According to r2SCAN+SOC, Ru4PdGa5 (space group P4/mmm) has a unit cell volume of 136.6 Å³ and a number of atoms in the cell of 10.
At the r2SCAN+U level, Al2WO6 (space group Pbcn) shows a unit cell volume of 342.0 Å³, a number of atoms in the cell of 36 and a volume per atom of 9.500 Å³.